KGd(SeO4)2 (P-3m1) was studied in r²SCAN, where its energy above hull (E_hull) equals 0.0 meV/atom, its crystal binding energy relative to isolated atoms equals 4.37 eV per atom and its crystal density equals 3.77 g/cc.